Task: estimate the r2SCAN meta-GGA result for half-Heusler HfPdSn in F-43m.
Answer: mean LO phonon frequency ωLO 24 meV

Q: What does r2SCAN+U give for Ga₂MnF₆ in No. 15?
A: The electron DOS mass mde is 1.4 m_0, the Nc at 300 K is 4e+19 per cm³, the gap to the next-higher conduction band in the same spin channel is 0.00 eV, the valence-band hole effective mass is 19 m_0, the hole density-of-states effective mass is 20 m_0 and the effective density of states in the valence band at 300 K is 2.3e+21 per cm³.

Task: estimate the r2SCAN meta-GGA result for BaSiO3 in P212121.
Answer: electron occupation of the 5p subshell per barium atom 5.9, centre of gravity of the occupied Ba 5p states with respect to the top of the valence band -10.10 eV, electron occupation of the 3p subshell per silicon atom 0.9, centre of gravity of the occupied Si 3p states with respect to the top of the valence band -3.83 eV, electron occupation of the 2p subshell per oxygen atom 5.2 and centre of gravity of the occupied O 2p states with respect to the top of the valence band -1.99 eV

Task: estimate the r2SCAN meta-GGA result for InAsF6 in R-3.
Answer: magnitude of the As quadrupole coupling constant 2.82 MHz, position of the highest-frequency peak in the arsenic NQR spectrum 1.41 MHz, principal component of the electric field gradient at the fluorine site 19.7 ×10²¹ V/m² and ηQ(F) 0.09

Q: What does r2SCAN+U give for MnCaSbO₆ in No. 163 (evaluated at temperature T = 600 K) (remark: metallic, and in good metals electrons carry most of the heat; the lattice part leaves out scattering by electrons, so may be too high)?
A: The κL along a in a single 100 nm grain is 2.5 W m⁻¹ K⁻¹, the b-axis κph within one 100 nm crystallite is 2.5 W m⁻¹ K⁻¹ and the κL along c in a single 100 nm grain is 1.1 W m⁻¹ K⁻¹.

Q: What does r2SCAN + SOC give for TlCrS₂O₈ in No. 12?
A: The MAE/V is 0.018 MJ/m³ and the magnetocrystalline anisotropy energy is 0.020 meV per magnetic atom.

Q: What does r2SCAN meta-GGA give for KPH₂S₄ in No. 23?
A: The minimum hydrogen–sulfur bond distance d_min is 1.67 Å, the minimum phosphorus–sulfur bond distance d_min is 2.06 Å and the minimum potassium–sulfur bond distance d_min is 3.30 Å.

Task: estimate the r2SCAN meta-GGA result for FeCo in P4mm.
Answer: average Bader volume of Fe 11.1 Å^3 and average Bader volume of Co 11.7 Å^3

Task: estimate the r2SCAN meta-GGA result for Rh₅Ta₄Mg in No. 123.
Answer: elastic modulus c11 296 GPa, elastic modulus c12 155 GPa, elastic modulus c13 162 GPa, elastic modulus c33 293 GPa, elastic modulus c44 98.4 GPa and elastic modulus c66 47.4 GPa

Task: estimate the r2SCAN meta-GGA result for AlPdNi in No. 129.
Answer: R(450 nm) 49 %, R(550 nm) 50 %, R(633 nm) 54 % and R(650 nm) 54 %

Q: What does r2SCAN meta-GGA give for AgRh2F11 in I4/mcm?
A: The relative change in magnetic moment per unit volumetric strain, (dM/M)/(dV/V) is 0.03 and the bulk modulus (K) is 37.4 GPa.

Q: What does r2SCAN+D3(BJ) give for ZrS₂ in No. 186 (ε_[112̄0] = +3%, uniaxial)?
A: The lowest zone-center optical phonon frequency (negative if imaginary) is 22.73 1/cm.

Task: estimate the r2SCAN meta-GGA result for PtCdBi₂O₆ in No. 146.
Answer: principal component of the electric field gradient at the cadmium site 6.51 ×10²¹ V/m² and ηQ(Cd) 0.00

Task: estimate the DSH result for Sn₂Be₂PAs₃ in No. 5 (+3% (001) biaxial strain, out-of-plane dimension fixed).
Answer: theoretical E_gap 1.42 eV

Task: estimate the r2SCAN+SOC result for GeSb₂S₄ in No. 119 (remark: doubtful: it includes the strain energy of another functional's geometry).
Answer: E_f -0.15 eV per atom

Task: estimate the r2SCAN+U result for Li2VF6 in P42/mnm.
Answer: average Li Bader charge 0.92 e, average V Bader charge 2.45 e and average F Bader charge -0.72 e

Task: estimate the HSE06 hybrid DFT result for the point defect N(O) in Ta₇BiO₁₉ in No. 188 (Wyckoff 12l, x/a = 0.1, y/b = 0.38, z/c = 0.06) (remark: further charges may be stable).
Answer: ε(+3/+2) − Ev 1.22 eV, Ec − ε(+3/+2) 3.20 eV, ε(+2/−1) − Ev 1.80 eV and Ec − ε(+2/−1) 2.61 eV

Q: What does r2SCAN + SOC give for ZnCd₂MgTe₄ in No. 82?
A: The intrinsic S at T = 900 K (DOS scattering model) is -848 uV/K.

Q: What does r2SCAN+U give for CaCr₂P₂O₈ in No. 2?
A: The elastic modulus c24 is 7.0 GPa, the elastic modulus c25 is -10.9 GPa, the elastic modulus c26 is -3.6 GPa, the elastic modulus c34 is 2.4 GPa, the elastic modulus c35 is -13.3 GPa and the elastic modulus c36 is 0.2 GPa.

Task: estimate the r2SCAN meta-GGA result for Pd₈Nb₂Ti in No. 12.
Answer: magnitude of the Nb quadrupole coupling constant 13.3 MHz and position of the highest-frequency peak in the niobium NQR spectrum 2.21 MHz

Q: What does r2SCAN meta-GGA give for PtNi₃CaB in No. 191?
A: The principal component of the electric field gradient at the nickel site is -2.38 ×10²¹ V/m², the magnitude of the Ni quadrupole coupling constant is 9.34 MHz, the position of the highest-frequency peak in the nickel NQR spectrum is 4.67 MHz and the ηQ(B) is 0.00.

Q: What does r2SCAN meta-GGA give for Gd2W4O15 in P-1?
A: The average Gd Bader charge is 2.31 e, the average W Bader charge is 3.02 e and the average O Bader charge is -1.11 e.

Task: estimate the r2SCAN meta-GGA result for Pt₂Rh₉Cr in No. 123.
Answer: site-averaged Cr spin moment ms in atom-centred spheres 2.56 Bohr magnetons

Q: What does r2SCAN meta-GGA give for Ca₂BaGe₄ in No. 71?
A: The ε″ (interband, 0.5 eV) is 13, the ε″ (interband, 0.75 eV) is 16, the ε″ (interband, 1 eV) is 12, the ε″ (interband, 1.25 eV) is 9.0, the ε″ (interband, 1.5 eV) is 8.1 and the ε″ (interband, 2 eV) is 11.

Q: What does r2SCAN meta-GGA give for SrMnOS in Cmc21?
A: The minimum manganese–oxygen bond distance d_min is 1.95 Å, the minimum strontium–oxygen bond distance d_min is 2.44 Å and the minimum manganese–sulfur bond distance d_min is 2.47 Å.

Task: estimate the GGA-PBEsol result for PbOsTaLi in No. 216 (remark: without LO-TO splitting).
Answer: highest phonon wavenumber at q = 0 (without LO–TO splitting) 385 1/cm

Q: What does GGA-PBEsol give for Sc₂YS₃(101̄0) in No. 164 (6.4 Å thick film)?
A: The WF is 3.81 eV.

Q: What does r2SCAN meta-GGA give for Ir₆Ta₇ in No. 166?
A: The E_f is -0.57 eV per atom.

Q: What does r2SCAN+rVV10 give for C₁₃H₁₅NOS₂ in No. 4?
A: The electron occupation of the 2p subshell per nitrogen atom is 3.3, the centre of gravity of the occupied N 2p states with respect to the top of the valence band is -6.01 eV, the electron occupation of the 3p subshell per sulfur atom is 4.1 and the centre of gravity of the occupied S 3p states with respect to the top of the valence band is -2.10 eV.

Q: What does GGA-PBEsol give for SrCa2SSe2 in Immm (-2.4% biaxial strain in the (001) plane)?
A: The volume is 24.9 Å³/atom.

Q: What does r2SCAN + SOC give for Rh₃Ni₂Cr₃ in No. 71?
A: The m_orb(Ni) for M ∥ b is 0.008 Bohr magnetons and the m_orb(Ni) for M ∥ c is 0.012 Bohr magnetons.

Q: What does SCAN+rVV10 give for pyrochlore Lu2Hf2O7 in Fd-3m?
A: The E_f is -3.90 eV per atom.